CuSbTeS in Pnma
functional: r2SCAN
calculated E_P at the smallest direct gap: 0.42 eV

wurtzite-derived Zn2PN3
functional: r2SCAN
calculated E_P at the smallest direct gap: 2.28 eV

FeCuTm2O6 in P2_1/c
functional: r²SCAN+U
remark: 4f levels left out
calculated E_P at the smallest direct gap: 0.25 eV
calculated optical absorption edge minus bandgap: 0.01 eV
birefringence at 589 nm: 0.306
RI at 589 nm: 2.79

MgTe (magnesium telluride) in F-43m
functional: r²SCAN+rVV10
calculated E_P at the smallest direct gap: 13.40 eV
calculated optical absorption edge minus bandgap: 0.03 eV

TaPaO5 in Pbcm
functional: r2SCAN
calculated E_P at the smallest direct gap: 0.01 eV

Be5Zn7Si6O24 in P1, gap: HSE06, wavelength: 266, thickness: 500
functional: r2SCAN
calculated E_P at the smallest direct gap: 0.38 eV

V6Mg2Cu4O21 in P1
functional: r²SCAN+U
calculated E_P at the smallest direct gap: 0.00 eV
calculated optical absorption edge minus bandgap: 0.36 eV
birefringence at 589 nm: 0.273
RI at 589 nm: 2.38

Cu2K2SeS in P-6m2
functional: r²SCAN+rVV10
calculated E_P at the smallest direct gap: 1.58 eV